{"compound": "BaO4Sn3", "space_group": "P-62c, hexagonal", "system": "Sn-119 Moessbauer spectrometry", "method": "r2SCAN meta-GGA", "tin isomer shift referenced to SnO2 or CaSnO3 [mm/s]": 2.47, "Mössbauer quadrupole splitting of tin [mm/s]": 2.31, "EFG Vzz (Sn) [×10²¹ V/m²]": -27.0, "Sn-site field-gradient asymmetry parameter": 0.47}
{"compound": "Sr2GaSnSe5", "space_group": "Cmc21", "system": "119Sn Mössbauer spectrum", "method": "r²SCAN+rVV10", "tin isomer shift referenced to SnO2 or CaSnO3 [mm/s]": 2.75, "Mössbauer quadrupole splitting of tin [mm/s]": 0.34, "EFG Vzz (Sn) [×10²¹ V/m²]": -3.96, "Sn-site field-gradient asymmetry parameter": 0.40}
{"compound": "PtSnTa6", "space_group": "Pm-3, cubic", "system": "Sn-119 Moessbauer spectrometry", "method": "r2SCAN meta-GGA", "tin isomer shift referenced to SnO2 or CaSnO3 [mm/s]": 1.31, "Mössbauer quadrupole splitting of tin [mm/s]": 0.00}
{"compound": "IrLi2Mg2NiSn2", "space_group": "P-4m2, tetragonal", "system": "Sn-119 Moessbauer spectrometry", "method": "r2SCAN meta-GGA", "tin isomer shift referenced to SnO2 or CaSnO3 [mm/s]": 1.51, "Mössbauer quadrupole splitting of tin [mm/s]": -0.05, "EFG Vzz (Sn) [×10²¹ V/m²]": 0.56, "Sn-site field-gradient asymmetry parameter": 0.30}